{"formula": "Nd₁₀S₁₉", "sg": "No. 86", "xc": "r2SCAN shifted to the HSE06 gap", "refractive index n (λ → ∞)": 2.76, "optical permittivity ε_opt": 7.62, "n(589 nm)": 3.05, "long-wavelength Δn": 0.193, "optical birefringence at 589 nm": 0.302, "photon energy at which the direct absorption coefficient reaches 1 μm⁻¹ [eV]": 2.34}